formula & space group & method & interband imaginary permittivity ε″ at 3 eV & interband imaginary permittivity ε″ at 5 eV \\
\hline
Nb2CuGa & P4/mmm, No. 123 & r2SCAN meta-GGA & 17 & 8.6 \\